According to r2SCAN+U, Na5Co3F14 [P21/c] has an other spins edge below the valence band top of 0.13 eV and an other spins edge above the conduction band bottom of 0.13 eV. At the r²SCAN level, Ba₂PdPt₄Ge₃ [P-4m2] shows a unscreened plasma energy of free electrons of 3.99 eV, a least unscreened plasma energy over polarisations of 2.32 eV, a lowest plasmon of 12.28 eV, a plasmonic quality −ε1/ε2 at 633 nm of 0.15, a sunlight absorbed by an opaque piece of 42 % and a daylight through a 10 nm film of 34 %. At the r2SCAN+rVV10 level, P63/mmc Lu(10-10) on P-4m2 Ga2AsP(100) [zincblende (110)] (remark: this method failed a lab check: work of separation) shows a work of separation of 2.54 J/m². At the GGA-PBEsol level, B₃P₂Sb [Imm2] shows a calculated widest gap near the Fermi level of 0.481 eV and a calculated gap between filled and empty levels of 0.481 eV. According to r2SCAN+rVV10, GaAl₃N₂Sb₂ [Pm] has an energy of formation of -0.42 eV per atom. At the r²SCAN level, Ti₃NbAu₂C₂ [P3m1] shows a states at the Fermi level of 0.71 per eV per atom. At the r2SCAN+rVV10 level, a (001) slab of KNaMg₂H₂F₄ [Cmmm] shows a surface energy of 0.61 J/m². According to r2SCAN+U, Ca₂TiWO₆ [P2₁/c] has a calculated band gap with spin-orbit coupling of 0.86 eV. According to GGA-PBEsol, Ti4Zr2Co5Rh [I4/mmm] has an energy of formation of -0.45 eV per atom. According to r2SCAN+U, Sr₂YMn₂GaO₇ [Ima2] has a field gradient Vzz (Sr) of 5.42 ×10²¹ V/m², a field gradient's asymmetry (Sr) of 0.92, a quadrupole coupling size (Sr) of 40.0 MHz, a highest NQR line (Sr) of 6.18 MHz, a field gradient Vzz (Y) of -7.66 ×10²¹ V/m² and a field gradient's asymmetry (Y) of 0.18. According to r²SCAN, AuGeSiP3 [Cm] (at 300 K) (remark: metallic, and in good metals electrons carry most of the heat; the lattice part leaves out scattering by electrons, so may be too high) has a lattice thermal conductivity within one 100 nm grain (a) of 1.8 W/(m K), a lattice thermal conductivity within one 100 nm grain (b) of 6.7 W/(m K) and a lattice thermal conductivity within one 100 nm grain (c) of 1.7 W/(m K). According to LDA, Ti₂MoPd [P4/mmm] has a density of states within about 0.2 eV of the Fermi level of 0.665 states/eV per atom and a mean Fermi velocity of 3.264 10⁵ m/s.